Calculated properties

BaVAs$_{2}$O$_{8}$ [P2$_{1}$/c], for T = 300 K by r²SCAN+U => size of cubic forces relative to harmonic forces in per cent for classical thermal motion 15, percentage contribution of four-phonon processes to the scattering of heat-carrying phonons 20, percentage contribution of tunneling to thermal conductivity 35